Compound & Space group & Method & Result \\
\hline
BaAl$_2$Se$_2$Te$_2$ & Cccm, #66 & MACE-MPA-0 (machine-learned potential) & cell volume V (Z = 4) 951.7 Å³ \\
TiRhAs & F-43m, #216 & r2SCAN & cell volume V 201.2 Å³; number of formula units Z 4 \\
vacancy-ordered double perovskite Cs$_2$TeBr$_6$ & - & r2SCAN & cell volume V (Z = 4) 1353 Å³ \\
Hf4Se & Pm-3m & MACE-MPA-0 (machine-learned potential) & cell volume V 117.1 Å³; number of formula units Z 1 \\
Fe$_4$Al$_2$O$_9$ & P-3c1, #165 & HSE06 & cell volume V 285.9 Å³; number of atoms in the cell 30 \\
YBF & P-3m1, #164 & r²SCAN+rVV10 & cell volume V 81.96 Å³; number of atoms in the cell 6 \\
B2 ScCd & Pm-3m, #221 & AM05 & cell volume V (Z = 1) 42.22 Å³ \\
MgV$_2$O$_6$ & C2/m, #12 & AM05 & cell volume V 233.5 Å³; number of atoms in the cell 18; volume per atom 12.97 Å³ \\
β-LiFePO$_4$ & - & PBE+U & cell volume V 294.3 Å³; number of formula units Z 4 \\
YbSn$_3$ & Pm-3m, #221 & r2SCAN & cell volume V 102.7 Å³; number of atoms in the cell 4; volume per atom 25.67 Å³ \\
Ta$_3$TiB$_4$ & Pm-3m, #221 & PBE & cell volume V 96.32 Å³; number of formula units Z 1; volume per atom 12.04 Å³ \\
BaSrSnGe & Amm2, #38 & LDA & cell volume V (8 atoms) 256.2 Å³ \\
Ti$_3$Al$_2$Si$_4$ & Imm2, #44 & r2SCAN & cell volume V 1058 Å³; number of formula units Z 8 \\
LiCa2ReO6 & Fm-3m & MACE-MPA-0 (machine-learned potential) & cell volume V 465.9 Å³; number of formula units Z 4 \\
LiPbBr$_3$ & R3c, #161 & r²SCAN+rVV10 & cell volume V (hexagonal axes, 30 atoms) 861.3 Å³ \\
NaLaTi2O6 & Cmcm & r2SCAN & cell volume V 462.4 Å³; number of formula units Z 4 \\